DFT results

Q: What does r2SCAN + spin-orbit coupling give for CuSbAs2 (#122) (remark: The undoped crystal's own electrons and holes change the coefficient by 10 μV/K or more up to 10²⁰ per cm³ at 300 K, up to 10²⁰ at 600 K and up to 10²¹ at 900 K, and the second set's often at heavier doping and lower temperature too. Those values hang on the overlap, and on giving electrons and holes the same relaxation time. r2SCAN can close a real gap. HSE06 gives these bands no gap)?
A: The intrinsic conductivity normalised by the relaxation time τ at 300 K is 35 ×10¹⁸ per Ω m s, the intrinsic conductivity normalised by the relaxation time τ at 600 K is 42 ×10¹⁸ per Ω m s and the intrinsic conductivity normalised by the relaxation time τ at 900 K is 51 ×10¹⁸ per Ω m s.

Q: What does r2SCAN + spin-orbit coupling give for TlP5 (#26) (remark: The undoped crystal's own electrons and holes change the coefficient by 10 μV/K or more up to 10¹⁸ per cm³ at 900 K, and the second set's often at heavier doping and lower temperature too. Those values hang on the gap, and on giving electrons and holes the same relaxation time. r2SCAN usually makes a gap too narrow. HSE06 gives these bands a gap of 1.67 eV)?
A: The undoped conductivity σ along lattice vector a divided by scattering time τ at 900 K is 0.0025 ×10¹⁸ per Ω m s, the intrinsic b-axis conductivity normalised by the relaxation time τ at 900 K is 0.0024 ×10¹⁸ per Ω m s and the relaxation-time-normalized electrical conductivity of the undoped crystal parallel to the c axis at 900 K is 0.0031 ×10¹⁸ per Ω m s.